tetragonal VNa$_{2}$RbO$_{4}$ (I$\bar{4}$2m) by DFT-r2SCAN -> electron density of states mass 2.4 m_e, effective density of conduction states at 300 K 9.3e+19 per cm³, distance to the next conduction band 0.09 eV, hole mass 6.7 m_e, hole density of states mass 14 m_e, effective density of valence states at 300 K 1.3e+21 per cm³
C16H16Br2O4S2 (C2/c) by r2SCAN+rVV10 -> electron density of states mass 12 m_e, effective density of conduction states at 300 K 1.1e+21 per cm³, distance to the next conduction band 0.00 eV, hole mass 4.0 m_e, hole density of states mass 7.1 m_e, effective density of valence states at 300 K 4.7e+20 per cm³
triclinic MnVO$_{5}$P (P$\bar{1}$) by r2SCAN+U -> electron density of states mass 10 m_e, effective density of conduction states at 300 K 7.9e+20 per cm³, distance to the next conduction band of its spin 0.06 eV, hole mass 25 m_e, hole density of states mass 17 m_e, effective density of valence states at 300 K 1.8e+21 per cm³
CsBiCuBr6 (P1) by r2SCAN+rVV10 -> electron density of states mass 4.4 m_e, effective density of conduction states at 300 K 2.4e+20 per cm³, distance to the next conduction band of its spin 2.62 eV, distance to the conduction bottom of the other spin 2.60 eV, hole mass 3.1 m_e, hole density of states mass 4.0 m_e
triclinic C$_{8}$H$_{8}$ClN$_{3}$O$_{5}$Ru (P$\bar{1}$) by r2SCAN+rVV10 -> electron density of states mass 9.0 m_e, effective density of conduction states at 300 K 6.8e+20 per cm³, distance to the next conduction band 0.37 eV, hole mass 14 m_e, hole density of states mass 8.8 m_e, effective density of valence states at 300 K 6.6e+20 per cm³
orthorhombic TiRb$_{2}$P$_{2}$ (Ibam) by r2SCAN+rVV10 -> electron density of states mass 2.1 m_e, effective density of conduction states at 300 K 7.5e+19 per cm³, distance to the next conduction band 0.04 eV, hole mass 0.45 m_e, hole density of states mass 0.99 m_e, effective density of valence states at 300 K 2.5e+19 per cm³
alpha-copper(II) molybdate by DFT-r2SCAN -> electron density of states mass 7.2 m_e, effective density of conduction states at 300 K 4.8e+20 per cm³, distance to the next conduction band of its spin 0.00 eV, distance to the conduction bottom of the other spin 0.17 eV, hole mass 18 m_e, hole density of states mass 7.1 m_e
trigonal Fe$_{3}$Ca$_{3}$SbSi$_{2}$O$_{14}$ (P321) by r2SCAN+U -> electron density of states mass 5.2 m_e, effective density of conduction states at 300 K 3e+20 per cm³, distance to the next conduction band of its spin 0.14 eV, distance to the conduction bottom of the other spin 0.18 eV, hole mass 15 m_e, hole density of states mass 8.2 m_e
trigonal Ca$_{6}$N$_{3}$I$_{2}$Br (P$\bar{3}$m1) by DFT-r2SCAN -> electron density of states mass 1.5 m_e, effective density of conduction states at 300 K 4.4e+19 per cm³, distance to the next conduction band 0.06 eV, hole mass 4.9 m_e, hole density of states mass 5.9 m_e, effective density of valence states at 300 K 3.6e+20 per cm³
triclinic C$_{16}$H$_{13}$Cl (P$\bar{1}$) by r2SCAN+rVV10 -> electron density of states mass 4.0 m_e, effective density of conduction states at 300 K 2e+20 per cm³, distance to the next conduction band 0.17 eV, hole mass 17 m_e, hole density of states mass 8.6 m_e, effective density of valence states at 300 K 6.3e+20 per cm³
PbTa2V2O11 (R-3m) by DFT-r2SCAN -> electron density of states mass 2.4 m_e, effective density of conduction states at 300 K 9.2e+19 per cm³, distance to the next conduction band 0.00 eV, hole mass 2.4 m_e, hole density of states mass 3.6 m_e, effective density of valence states at 300 K 1.7e+20 per cm³
trigonal La$_{2}$GeAt$_{2}$ (P$\bar{3}$m1) by r2SCAN+rVV10 -> electron density of states mass 1.3 m_e, effective density of conduction states at 300 K 3.6e+19 per cm³, distance to the next conduction band 1.63 eV, hole mass 1.2 m_e, hole density of states mass 4.9 m_e, effective density of valence states at 300 K 2.7e+20 per cm³
triclinic AgBaF$_{5}$ (P$\bar{1}$) by DFT-r2SCAN -> electron density of states mass 17 m_e, effective density of conduction states at 300 K 1.7e+21 per cm³, distance to the next conduction band 0.02 eV, hole mass 4.1 m_e, hole density of states mass 7.9 m_e, effective density of valence states at 300 K 5.6e+20 per cm³
rhombohedral Fe$_{4}$NiMgO$_{8}$ (R3m) by r2SCAN+U -> electron density of states mass 3.0 m_e, effective density of conduction states at 300 K 1.3e+20 per cm³, distance to the next conduction band of its spin 0.00 eV, distance to the conduction bottom of the other spin 0.45 eV, hole mass 3.3 m_e, hole density of states mass 2.8 m_e
tetragonal AlMoO$_{9}$P$_{2}$ (P4/ncc) by r2SCAN+U -> electron density of states mass 10 m_e, effective density of conduction states at 300 K 8e+20 per cm³, distance to the next conduction band of its spin 0.00 eV, hole mass 29 m_e, hole density of states mass 15 m_e, effective density of valence states at 300 K 1.4e+21 per cm³
CmHTe (P-6m2) by DFT-r2SCAN -> electron density of states mass 0.54 m_e, effective density of conduction states at 300 K 9.8e+18 per cm³, distance to the next conduction band of its spin 0.21 eV, hole mass 0.39 m_e, hole density of states mass 0.48 m_e, effective density of valence states at 300 K 8.4e+18 per cm³